Calculated properties

crystal; symmetry; case; functional; remark; result
mullite-type Bi2Al4O9; -; -; DFT (r2SCAN); -; "Froehlich coupling parameter of the electron polaron 2.05; electron polaron binding energy E_p 139 meV; electron effective mass including polaronic renormalisation 0.90 m_e; hole polaron coupling constant (Froehlich alpha) 4.00; h⁺ polaron binding energy 278 meV; effective LO phonon energy ħω_LO 66 meV"
Cu3Mo2O9; P-1; neutral O vacancy defect; DFT (r2SCAN); -; change in net spin moment caused by a single vacancy 0.00 μB
Tl2SiSeS2; P-1; -; r²SCAN+rVV10; -; "shear modulus 9.6 GPa; Young's modulus 25.1 GPa; Poisson's ratio 0.31; ρ 6.02 g/cm^3; bulk modulus under hydrostatic loading 21.3 GPa; universal elastic anisotropy index 3.0"
KAuP2; Cm; -; DFT (PBEsol); -; V/N 25.7 Å³/atom
AlGaAs2(100) [zincblende (110)] deposited on BaTiF6(11-20); -; -; r²SCAN+rVV10; -; "ideal work of separation (W_sep) 0.280 J/m2; shortest interatomic distance across the interface 1.83 Å; interfacial dipole 0.620 eV"
Tl3TmBi2Te6; C2/m; -; r²SCAN+rVV10; 4f levels left out; "hull distance 5 meV atom⁻¹; ρ 7.92 g/cm^3; formation energy per atom including spin-orbit coupling -0.565 eV/atom"
KBa12Ir4; Im-3; -; r²SCAN+rVV10; -; "ρ 5.08 g/cm^3; atomization energy per atom 3.49 eV/atom; N(E_F) 0.90 per eV per atom"
CsRbMgHg2Te4; Ima2; -; r²SCAN+rVV10; -; V/N 37.1 Å³/atom
RbAlMo2O8; P-3m1; -; DFT (r2SCAN); -; "electric field gradient V_zz at Rb -3.87 ×10²¹ V/m²; η_Q(Rb) 0.00; modulus of the rubidium nuclear quadrupole coupling e²Qq/h 12.5 MHz; highest Rb NQR frequency 6.25 MHz; electric field gradient V_zz at Al -0.07 ×10²¹ V/m²; η_Q(Al) 0.00"
Ag2CuF4; C2/m; -; r²SCAN shifted to the HSE06 gap; -; "refractive index in the long-wavelength limit 1.86; high-frequency dielectric constant 3.45; index of refraction n for 589 nm light 1.93; optical birefringence (λ → ∞) 0.153; optical anisotropy Δn (589 nm) 0.223; threshold energy for direct absorption of 1 per micrometer 2.94 eV"
WSb2S; C2/m; -; DFT (LDA); doubtful: it includes the strain energy of another functional's geometry; formation energy -0.33 eV/atom
Sb2S3; P2_1/c; conduction-band electrons; HSE06 with spin–orbit coupling; -; "Seebeck coefficient at 900 K and a carrier concentration of 1e+18 cm⁻³ -670 uV/K; Seebeck coefficient at 900 K and a carrier concentration of 1e+19 cm⁻³ -472 uV/K; Seebeck coefficient at 900 K and a carrier concentration of 1e+20 cm⁻³ -282 uV/K; Seebeck coefficient at 900 K and a carrier concentration of 1e+21 cm⁻³ -133 uV/K"